Computed values

| compound | symmetry | method | electronic DOS at the Fermi energy [per eV per atom] |
|---|---|---|---|
| Dy3Ni19B10 | No. 12 | r2SCAN | 0.52 |